formula	space group	case	theory	result
Ti₂GeN	P6₃/mmc	-	vdW-DF-cx	density of states within about 0.2 eV of the Fermi level 0.546 states/eV per atom
Ti2Nb2Mo3	C2/m	-	r2SCAN	elastic constant (C44) 45.9 GPa; elastic constant (C55) 66.0 GPa; elastic constant (C66) 75.4 GPa; elastic constant (C15) -14.5 GPa; elastic constant (C25) -2.1 GPa; elastic constant (C35) 15.6 GPa
LaCuTeS	P2₁/c	at 300 K	r2SCAN	lattice thermal conductivity 1.8 W/(m K); isotopically pure lattice thermal conductivity 1.8 W/(m K); lattice thermal conductivity in 100 nm grains 1.3 W/(m K); lattice thermal diffusivity 1.1 mm²/s; isochoric heat capacity 1.67 MJ/(m³ K); heat capacity weighted anharmonic linewidth percent of frequency 2.3
CaAgAs	Pnma	-	r2SCAN	rms displacement at 298 K (As, a) 0.089 Å; rms displacement at 298 K (As, b) 0.086 Å; rms displacement at 298 K (As, c) 0.090 Å
ZrSn2Se4	Pbam	-	r2SCAN+rVV10	elastic constant (C11) 22.0 GPa; elastic constant (C12) 14.5 GPa; elastic constant (C13) 14.3 GPa; elastic constant (C22) 25.5 GPa; elastic constant (C23) 16.7 GPa; elastic constant (C33) 74.1 GPa
MnPdNi₁₀	C2/m	-	PBEsol	net moment 0.81 μB/atom
BaCa2O3	P1	-	r2SCAN	density 4.41 g/cm³; energy above competing phases 65 meV/atom; cohesive energy 5.45 eV/atom
C₅H₁₀ClNO	P2₁2₁2₁	-	r2SCAN+rVV10	electrons per atom (filled shells, C 2p) 2.8; band centre from the valence band top (filled shells, C 2p) -4.61 eV; electrons per atom (filled shells, H 1s) 0.6; band centre from the valence band top (filled shells, H 1s) -4.66 eV; electrons per atom (filled shells, O 2p) 4.6; band centre from the valence band top (filled shells, O 2p) -4.92 eV